Calculated properties

| formula | space group | functional | result |
|---|---|---|---|
| K3Na2LiPoO6 | Cc | r2SCAN | energy above hull 0.0 meV/atom; cohesive energy 3.49 eV/atom; density 4.03 g/cm³; formation energy with spin-orbit coupling -1.479 eV/atom |
| BaGdAuSe2S | Cmcm | r2SCAN+rVV10 | volume 26 Å³ per atom |